DFT results

Q: What does r2SCAN meta-GGA give for YSc2N3 in Immm?
A: The αh is 0.860, the polaron binding energy Ep (holes) is 62 meV, the hole polaron effective mass is 0.54 m0 and the mean polar LO phonon energy is 71 meV.

Q: What does r²SCAN+rVV10 and r²SCAN give for olivine-type Ca2SnS4?
A: The αh is 2.04, the polaron binding energy Ep (holes) is 82 meV, the hole polaron effective mass is 1.6 m0 and the mean polar LO phonon energy is 39 meV.

Task: estimate the r2SCAN meta-GGA result for AlNbO4 in Pnc2.
Answer: αh 3.66, polaron binding energy Ep (holes) 329 meV and mean polar LO phonon energy 85 meV

Task: estimate the r²SCAN+U result for Cs3NiF7 in P4/mbm.
Answer: αh 15.4 and mean polar LO phonon energy 22 meV

Task: estimate the r2SCAN meta-GGA result for 4M-YSeF.
Answer: αh 2.16, polaron binding energy Ep (holes) 80 meV, hole polaron effective mass 1.0 m0 and mean polar LO phonon energy 36 meV

Q: What does r²SCAN+rVV10 and r²SCAN give for TiSn6F16 in C2/c?
A: The αh is 9.42 and the mean polar LO phonon energy is 37 meV.

Task: estimate the r2SCAN meta-GGA result for Ca2Ti7O16 in R-3.
Answer: αh 3.91, polaron binding energy Ep (holes) 323 meV and mean polar LO phonon energy 78 meV

Task: estimate the r2SCAN meta-GGA result for Rb3MgH5 in I4/mcm.
Answer: αh 4.39, polaron binding energy Ep (holes) 317 meV, hole polaron effective mass 4.0 m0 and mean polar LO phonon energy 68 meV

Q: What does r2SCAN meta-GGA give for BiInTa2O8 in P-1?
A: The αh is 5.65 and the mean polar LO phonon energy is 68 meV.

Task: estimate the r²SCAN+rVV10 and r²SCAN result for Ba3SrCa2S6 in C2/m.
Answer: αh 2.37, polaron binding energy Ep (holes) 87 meV, hole polaron effective mass 1.2 m0 and mean polar LO phonon energy 35 meV

Task: estimate the r2SCAN meta-GGA result for Ti9SnO20 in C2/m.
Answer: αh 2.70, polaron binding energy Ep (holes) 239 meV, hole polaron effective mass 3.4 m0 and mean polar LO phonon energy 85 meV

Task: estimate the r²SCAN+rVV10 and r²SCAN result for BaSrCa2Se4 in P2/m.
Answer: αh 1.93, polaron binding energy Ep (holes) 54 meV, hole polaron effective mass 0.85 m0 and mean polar LO phonon energy 27 meV

Task: estimate the r2SCAN meta-GGA result for Ba2NdSbO6 in R-3.
Answer: αh 6.91 and mean polar LO phonon energy 53 meV